Formula & Symmetry & Method & Remark & Result \\
\hline
LaTh$_{2}$ & P$\bar{3}$m1, No. 164 & r²SCAN+rVV10 & - & magnetic moment per formula unit 0.00 μB \\
Ni$_{2}$SnTi$_{2}$ & P4$_{2}$/mnm, No. 136 & r²SCAN & - & magnetic moment 0.00 μB per formula unit \\
BaTa2S4 & Pmc21 & r²SCAN & - & net magnetic moment 0.00 μB per formula unit \\
Co$_{4}$FeGa$_{3}$ & P4/mmm, No. 123 & GGA-PBEsol & other calculations of this phase find no net moment & net magnetic moment 5.30 μB/formula unit \\
CrTi4NbN6 & P-3m1 & optB86b-vdW & another spin order may be lower & net magnetic moment 2.07 μB per formula unit \\
FeInRhZr & F$\bar{4}$3m, No. 216 & r²SCAN & - & magnetic moment 0.00 μB/formula unit \\
AlO$_{4}$PmSr & I4mm, No. 107 & r²SCAN & 4f moments left out & magnetic moment per formula unit 0.00 μB \\
NSb$_{3}$Th & P4/nmm, No. 129 & r²SCAN+rVV10 & - & magnetic moment per formula unit 0.00 μB \\
As$_{2}$CuMg$_{2}$O$_{8}$ & P$\bar{1}$, No. 2 & HLE16 & other calculations of this phase find no net moment & total magnetic moment 1.00 μB/formula unit \\
Hf9Si8N16 & C2/m & GGA-PBEsol & - & total magnetic moment 0.00 μB per formula unit \\
InS (indium monosulfide) & P6$_{3}$/mmc, No. 194 & r²SCAN & - & magnetic moment 0.00 μB per formula unit \\
HfPd$_{2}$Zr$_{3}$ & Fd$\bar{3}$m, No. 227 & r²SCAN & - & total spin moment 0.00 μB/formula unit \\
Ga2Si3O8 & P-1 & r²SCAN & - & net magnetic moment 0.00 μB per formula unit \\
Be$_{11}$C$_{4}$N$_{2}$ & Amm2, No. 38 & r²SCAN+rVV10 & - & magnetic moment 0.00 μB/formula unit \\
PdIn3 & Cmcm & revTPSS & - & net moment per formula unit 0.00 μB \\
H$_{3}$KN$_{2}$Sr & P2$_{1}$/m, No. 11 & vdW-DF3-opt2 & - & magnetic moment 0.00 μB per formula unit \\